Calculated properties

Crystal	Space group	Method	r2SCAN resistivity of a square wire of width 8 nm at 300 K [μΩ·cm]
Ir2Hf3Y	Fmm2	r²SCAN	79.6
AlCoScSi	Cmc21	r²SCAN	22.3